DFT results

SnZr (Pnma) was studied in DFT (r2SCAN), where its bare conduction-electron plasma energy Ep equals 2.13 eV, its unscreened plasma energy (minimum over polarisation directions) equals 2.04 eV, its position of the lowest plasmon resonance equals 15.74 eV, its opaque-surface solar absorptance α_sol equals 47 %, its daylight transmission at 10 nm thickness equals 27 % and its hyperbolic bandwidth equals 0.00 eV.
Within DFT (r2SCAN), La5Pd (Cmmm) is found to have a bare conduction-electron plasma energy Ep of 3.28 eV, an unscreened plasma energy (minimum over polarisation directions) of 3.05 eV, a position of the lowest plasmon resonance of 9.28 eV, a plasmonic FOM (−Re ε/Im ε) at 633 nm of 0.60, an opaque-surface solar absorptance α_sol of 30 % and a daylight transmission at 10 nm thickness of 24 %.
plutonium arsenide (PuAs) (Pm-3m) was studied in DFT (r2SCAN), where its bare conduction-electron plasma energy Ep equals 1.84 eV, its opaque-surface solar absorptance α_sol equals 53 %, its daylight transmission at 10 nm thickness equals 32 % and its mean interband ε″ (800–2500 nm) equals 21.
Within DFT (r2SCAN), BaP3Pd3Sr (Immm) is found to have a bare conduction-electron plasma energy Ep of 3.10 eV, an unscreened plasma energy (minimum over polarisation directions) of 1.85 eV, a position of the lowest plasmon resonance of 13.03 eV, an opaque-surface solar absorptance α_sol of 57 %, a daylight transmission at 10 nm thickness of 44 % and a hyperbolic bandwidth of 0.00 eV.